Simulation summary

crystal & symmetry & method & result \\
\hline
Mn2As & Pm & DFT-r2SCAN & unit cell volume 137.8 Å³; number of formula units Z 3 \\
rock-salt scandium monosulphide & - & DFT-r2SCAN & cell volume (Z = 4) 141.5 Å³; volume per atom 17.68 Å³ \\
cubic Rh$_7$Ti & Fm$\bar{3}$m & GFN1-xTB (tight binding) & cell volume V 453.5 Å³; number of formula units Z 4 \\
orthorhombic KTaP$_4$O$_{13}$ & P2$_1$2$_1$2$_1$ & DFT-r2SCAN & unit cell volume 1075 Å³; number of atoms in the cell 76 \\
orthorhombic BeB$_7$ & Ima2 & DFT-r2SCAN & volume of the conventional unit cell 479.4 Å³; number of formula units Z 8 \\
orthorhombic ZnMgO$_2$ & Pmc2$_1$ & PET-OMat-S (machine-learned potential) & volume of the conventional unit cell 98.45 Å³; number of formula units Z 2 \\
Cu2ZrTe3 & C2/m & DFT-r2SCAN & volume of the conventional unit cell 610.3 Å³; number of atoms in the cell 24; volume per atom 25.43 Å³ \\
tetragonal Rh$_5$RuLa$_8$ & I$\bar{4}$ & DFT-r2SCAN & cell volume V (Z = 2) 723.5 Å³; volume per atom 25.84 Å³ \\
SrAl2HfO6 & R32 & DFT-PBE & conventional cell volume (hexagonal axes) 316.2 Å³; number of formula units Z 3 \\
tetragonal MnHg$_4$Se$_4$Te & I$\bar{4}$ & PET-OMat-S (machine-learned potential) & unit cell volume 613.0 Å³; number of formula units Z 2 \\
La12Ru6Bi & Im-3 & DFT-r2SCAN & cell volume (38 atoms) 1110 Å³; volume per atom 29.22 Å³ \\
cubic AlTiHf$_2$ & Fm$\bar{3}$m & DFT-PBEsol & volume of the unit cell 299.8 Å³; number of atoms in the cell 16 \\
trigonal Mo$_2$HfSe$_8$ & P$\bar{3}$m1 & rVV10 & unit cell volume (Z = 1) 319.3 Å³ \\
Pd5Ni4 & C2/m & PET-OMat-S (machine-learned potential) & cell volume V 242.1 Å³; number of atoms in the cell 18; volume per atom 13.45 Å³ \\
SrCu2In5 & Immm & DFT-r2SCAN & volume of the conventional unit cell 366.7 Å³; number of formula units Z 2 \\
rhombohedral CdTiO$_3$ (cadmium metatitanate) & R3c & DFT-PBEsol & unit-cell volume (hexagonal axes, 30 atoms) 336.2 Å³ \\